Calculated properties

Compound; Space group; Functional; Remark; Result
trigonal InN3Sc2; P-3m1, No. 164; r2SCAN meta-GGA; -; unit cell volume (Z = 1) 71.24 Å³
rutile O2Ti; P42/mnm, No. 136; PET-OMAD-S (machine-learned potential); -; "unit cell volume 61.89 Å³; number of atoms in the cell 6"
tetragonal AsAuCa; I41md, No. 109; r2SCAN meta-GGA; -; unit cell volume (12 atoms) 276.0 Å³
monoclinic Ga3Mg4SnSr4; Pm, No. 6; PET-OMAD-S (machine-learned potential); -; "cell volume (12 atoms) 325.9 Å³; volume per atom 27.16 Å³"
tetragonal AsCrMn; P4/nmm, No. 129; revTPSS; doubtful; "volume of the conventional unit cell 82.94 Å³; number of formula units Z 2"
monoclinic NbNi3Se5; C2/m, No. 12; r²SCAN+rVV10; -; "cell volume V 647.3 Å³; number of atoms in the cell 36; volume per atom 17.98 Å³"
fcc Pd; -; rMS-RPBEl; -; "cell volume 59.22 Å³; number of atoms in the cell 4; volume per atom 14.81 Å³"
hexagonal MnS; P63/mmc, No. 194; DFT (PBEsol); not the ground state; unit cell volume (4 atoms) 49.98 Å³
rhombohedral AsGa2P4Sb3; R3m, No. 160; DFT (PBE); -; unit cell volume (hexagonal axes, 30 atoms) 878.1 Å³
tetragonal GaHgNaO4Zn; I-4, No. 82; r2SCAN meta-GGA; -; volume of the unit cell (16 atoms) 218.8 Å³
rock-salt CsCl; Fm-3m; DFT (PBE); -; unit cell volume (8 atoms) 352.0 Å³
orthorhombic Fe3Ni4; Immm, No. 71; DFT (PBEsol); -; "volume of the conventional unit cell 150.0 Å³; number of formula units Z 2"
monoclinic C5Hf6O; C2/m, No. 12; DFT (PBEsol); -; cell volume V (24 atoms) 291.4 Å³
hexagonal MoN6Nb5; P-6m2, No. 187; DFT (PBEsol); -; unit cell volume (12 atoms) 124.0 Å³
monoclinic (NH3)2·H2O; P21/c, No. 14; r²SCAN+rVV10; -; unit-cell volume (Z = 4) 330.0 Å³
orthorhombic Mo3Rh5; Amm2, No. 38; HISS+SOC; -; "cell volume V 221.8 Å³; number of formula units Z 2"
trigonal Mo6P8Si; P31m, No. 157; r2SCAN meta-GGA; -; cell volume (15 atoms) 233.6 Å³
WS3; Pm-3m; DFT (PBEsol); -; unit cell volume (4 atoms) 100.2 Å³
tetragonal AsIn2N; P-4m2, No. 115; PET-OMAD-S (machine-learned potential); -; "cell volume 84.90 Å³; number of formula units Z 1; volume per atom 21.22 Å³"
rhombohedral CoPdPt2; R-3m, No. 166; PET-OMat-S (machine-learned potential); -; unit cell volume (hexagonal axes, Z = 3) 174.3 Å³
tetragonal BeCdHg2Te4; I-4, No. 82; r²SCAN+D3(BJ)-ATM; -; unit cell volume (Z = 2) 498.5 Å³
tetragonal Ba4InMg3Sr8; I4mm, No. 107; DFT (PBEsol); -; unit cell volume (32 atoms) 1447 Å³
orthorhombic Ge4La3Zn4; Immm, No. 71; r2SCAN meta-GGA; -; volume of the conventional unit cell (Z = 2) 469.5 Å³
orthorhombic LaNbO6Ti; P212121, No. 19; r2SCAN meta-GGA; -; "cell volume V (36 atoms) 454.3 Å³; volume per atom 12.62 Å³"